DFT results

triclinic CeHf₃O₈ (P1̄, no. 2), O vacancy, site 2i at 0.07 0.98 0.62 by r2SCAN with HSE06 band edges (remark: further charges may be stable) → zero-phonon line for hole capture in charge state +1 2.71 eV, relaxation energy for hole capture in charge state +1 0.33 eV, mean energy of the phonons coupled to hole capture by a centre of charge +1 72 meV, lower bound to the Huang-Rhys S factor for hole capture at a centre in charge state +1 4.6, classical activation barrier to radiationless hole capture at a centre of charge +1 4.25 eV, luminescence peak if a centre of charge +1 captures a hole radiatively 2.38 eV
tetragonal TiSnO₄ (I4₁md, no. 109), substitutional Sb on the Sn site by r2SCAN with HSE06 band edges → zero-phonon line for hole capture in charge state 0 3.13 eV, relaxation energy for hole capture in charge state 0 0.80 eV, mean energy of the phonons coupled to hole capture by a centre of charge 0 77 meV, lower bound to the Huang-Rhys S factor for hole capture at a centre in charge state 0 10.4, classical activation barrier to radiationless hole capture at a centre of charge 0 1.69 eV, luminescence peak if a centre of charge 0 captures a hole radiatively 2.33 eV
Cu6Zn3As4S12 (R3), Se on As's site, site 9b at 0.16 0.12 1.0 by r2SCAN with HSE06 band edges (remark: further charges may be stable) → E_ZPL (electron capture, initial charge 0) 0.88 eV, lattice reorganization energy λ (e⁻ capture, initial q = 0) 0.25 eV, ⟨ħω⟩ (e⁻ capture, initial q = 0) 25 meV, S (Huang–Rhys, lower bound) for e⁻ capture at q = 0 9.9, classical activation energy for non-radiative electron capture by a centre of charge 0 0.40 eV, vertical emission energy for radiative electron capture by the 0 state 0.63 eV
triclinic RuSi₄P₄ (P1, no. 1), substitutional S on the P site, site 1a at 0.16 0.02 0.32 by r2SCAN with HSE06 band edges (remark: further charges may be stable) → zero-phonon line for hole capture in charge state -1 1.83 eV, relaxation energy for hole capture in charge state -1 0.33 eV, mean energy of the phonons coupled to hole capture by a centre of charge -1 41 meV, lower bound to the Huang-Rhys S factor for hole capture at a centre in charge state -1 8.0, classical activation barrier to radiationless hole capture at a centre of charge -1 1.72 eV, luminescence peak if a centre of charge -1 captures a hole radiatively 1.50 eV
monoclinic BaGeSiS₄ (P2₁/m, no. 11), Ge vacancy by r2SCAN+rVV10 with HSE06 band edges → E_ZPL (electron capture, initial charge 0) 1.99 eV
monoclinic lanthanum zirconate (C2/m, no. 12), substitutional Mg on the La site by r2SCAN with HSE06 band edges → E_ZPL (electron capture, initial charge 0) 4.38 eV, lattice reorganization energy λ (e⁻ capture, initial q = 0) 1.36 eV, ⟨ħω⟩ (e⁻ capture, initial q = 0) 53 meV, S (Huang–Rhys, lower bound) for e⁻ capture at q = 0 25.7, classical activation energy for non-radiative electron capture by a centre of charge 0 1.69 eV, vertical emission energy for radiative electron capture by the 0 state 3.03 eV
orthorhombic Ba₄B₂ON₄ (Cmce, no. 64), substitutional Co on the Ba site, site 8f at 0 0.19 0.31 by r2SCAN with HSE06 band edges → zero-phonon line for hole capture in charge state -1 2.29 eV, relaxation energy for hole capture in charge state -1 1.05 eV, mean energy of the phonons coupled to hole capture by a centre of charge -1 52 meV, lower bound to the Huang-Rhys S factor for hole capture at a centre in charge state -1 20.3, classical activation barrier to radiationless hole capture at a centre of charge -1 0.37 eV, luminescence peak if a centre of charge -1 captures a hole radiatively 1.24 eV
orthorhombic ordered Sc₀.₅Al₀.₅N (Pmc2₁, no. 26), substitutional Fe on the Sc site by r2SCAN with HSE06 band edges → zero-phonon line for hole capture in charge state -1 2.97 eV, relaxation energy for hole capture in charge state -1 0.57 eV, mean energy of the phonons coupled to hole capture by a centre of charge -1 73 meV, lower bound to the Huang-Rhys S factor for hole capture at a centre in charge state -1 7.9, classical activation barrier to radiationless hole capture at a centre of charge -1 2.50 eV, luminescence peak if a centre of charge -1 captures a hole radiatively 2.40 eV
monoclinic Na₅Hf₂F₁₃ (C2/m, no. 12), substitutional Ta on the Hf site by r2SCAN with HSE06 band edges → zero-phonon line for hole capture in charge state 0 6.31 eV, relaxation energy for hole capture in charge state 0 1.57 eV, mean energy of the phonons coupled to hole capture by a centre of charge 0 62 meV, lower bound to the Huang-Rhys S factor for hole capture at a centre in charge state 0 25.5, classical activation barrier to radiationless hole capture at a centre of charge 0 3.56 eV, luminescence peak if a centre of charge 0 captures a hole radiatively 4.74 eV
tetragonal BeSiP₂ (I4̄2d, no. 122), substitutional O on the P site by r2SCAN with HSE06 band edges → zero-phonon line for hole capture in charge state 0 1.43 eV, relaxation energy for hole capture in charge state 0 1.04 eV, mean energy of the phonons coupled to hole capture by a centre of charge 0 26 meV, lower bound to the Huang-Rhys S factor for hole capture at a centre in charge state 0 40.6, classical activation barrier to radiationless hole capture at a centre of charge 0 0.04 eV
rhombohedral Sr₂O(CN₂) (R3̄m, no. 166), substitutional Mn on the Sr site by r2SCAN with HSE06 band edges → E_ZPL (electron capture, initial charge +1) 3.29 eV, lattice reorganization energy λ (e⁻ capture, initial q = +1) 1.65 eV, ⟨ħω⟩ (e⁻ capture, initial q = +1) 56 meV, S (Huang–Rhys, lower bound) for e⁻ capture at q = +1 29.7, classical activation energy for non-radiative electron capture by a centre of charge +1 0.40 eV, vertical emission energy for radiative electron capture by the +1 state 1.64 eV
2H-tungsten diselenide, substitutional Mg on the W site by HSE06 (remark: further charges may be stable) → zero-phonon line for hole capture in charge state -2 1.17 eV, relaxation energy for hole capture in charge state -2 0.03 eV, luminescence peak if a centre of charge -2 captures a hole radiatively 1.14 eV, photoluminescence linewidth at room temperature for recombination of a valence-band hole with the defect in charge state -2 0.10 eV
orthorhombic Ba₂BN₂F (Pnma, no. 62), N antisite on the B site by r2SCAN with HSE06 band edges (remark: further charges may be stable) → E_ZPL (electron capture, initial charge +2) 2.21 eV, classical activation energy for non-radiative electron capture by a centre of charge +2 0.05 eV
olivine-type Mg₂SiSe₄, substitutional Eu on the Mg site, site 4c at 0.23 0.25 0.49 by r2SCAN with HSE06 band edges → E_ZPL (electron capture, initial charge +1) 2.21 eV, lattice reorganization energy λ (e⁻ capture, initial q = +1) 0.20 eV, vertical emission energy for radiative electron capture by the +1 state 2.01 eV, spectral width of the emission at room temperature (e⁻ capture, initial q = +1) 0.24 eV
triclinic Y₄Hf₃O₁₂ (P1̄, no. 2), Hf self-interstitial by r2SCAN with HSE06 band edges (remark: further charges may be stable) → zero-phonon line for hole capture in charge state +2 4.30 eV, relaxation energy for hole capture in charge state +2 0.83 eV, mean energy of the phonons coupled to hole capture by a centre of charge +2 59 meV, lower bound to the Huang-Rhys S factor for hole capture at a centre in charge state +2 14.2, classical activation barrier to radiationless hole capture at a centre of charge +2 3.61 eV, luminescence peak if a centre of charge +2 captures a hole radiatively 3.47 eV
wurtz-kesterite Ag₂CdSnS₄, S vacancy, site 2a at 0.37 0.15 1.0 by r2SCAN+rVV10 with HSE06 band edges (remark: further charges may be stable) → E_ZPL (electron capture, initial charge +2) 0.86 eV, lattice reorganization energy λ (e⁻ capture, initial q = +2) 0.45 eV, ⟨ħω⟩ (e⁻ capture, initial q = +2) 25 meV, S (Huang–Rhys, lower bound) for e⁻ capture at q = +2 17.7, classical activation energy for non-radiative electron capture by a centre of charge +2 0.10 eV, vertical emission energy for radiative electron capture by the +2 state 0.42 eV